First-principles data

We ran r2SCAN+rVV10, harmonic, at constant volume on In2SbAs in P-4m2 and found that its isochoric heat capacity at 298 K from r2SCAN harmonic lattice dynamics is 96.0 J/(mol K).

When CSi11 in Pmm2 is calculated with PBEsol, the frequency of the lowest Γ-point optical mode (negative values denote imaginary frequencies) is 105.0 cm⁻¹, the mean linear thermal expansivity at 300 K is 2.192 10⁻⁶/K, the macroscopic Grüneisen parameter at 300 K is 0.375, the Cp(300 K) is 232.7 J/(mol K) and the third-law entropy at 298.15 K is 225.2 J/(mol K).

We ran r2SCAN on Zr7Mg5 in Cm and found that its energy above hull (E_hull) is 60 meV per atom, its cohesive energy is 3.99 eV atom⁻¹, its electronic density of states at the Fermi level N(EF) is 0.72 per eV per atom, its γ_bare is 20.4 mJ/(mol K²) and its D_calc is 4.60 g/cc.

When Mg3MnTe4 in P-4m2 is calculated with r2SCAN+rVV10, the phonon entropy Sph(50 K) is 60.0 J/(mol K), the phonon entropy Sph(100 K) is 132.8 J/(mol K), the phonon entropy Sph(200 K) is 241.6 J/(mol K), the phonon entropy Sph(298 K) is 314.4 J/(mol K), the phonon entropy Sph(600 K) is 449.6 J/(mol K) and the phonon entropy Sph(1000 K) is 550.4 J/(mol K).